Calculated properties

Task: estimate the DFT-r2SCAN result for orthorhombic Cl6NS2Sb [Immm] (8 GPa).
Answer: calculated band gap 1.43 eV

Q: What does r2SCAN+rVV10 give for Ag(AsF6)2 [P-1]?
A: The calculated band gap is 1.13 eV.

Q: What does DFT-HSE06 give for the (100) face of tetragonal EuHBr (europium hydride bromide) [P4/nmm] (film thickness 4.1 Å)?
A: The calculated band gap is 2.27 eV.

Q: What does DFT (LDA) give for tetragonal Al2CuTa [P4/mmm]?
A: The calculated band gap is 0.00 eV.